amorphous Ho0.9Ca0.1O1.45 on GaN was studied in r²SCAN with hybrid band edges (remark: a learned potential made the glass; 4f levels left out), where its hole tunneling barrier equals 0.911 eV.
Within r²SCAN with HSE06 band edges, a crystalline Mo3YC4 electrode on ZrO2 (remark: a learned potential made the glass; doubtful) is found to have a barrier height Φ_Bp of 4.132 eV.